First-principles data

r2SCAN+rVV10 gives Cu2HgAl2Te5 (space group C222) a unit cell volume of 1137 Å³, a number of formula units Z of 4 and a volume per atom of 28.43 Å³.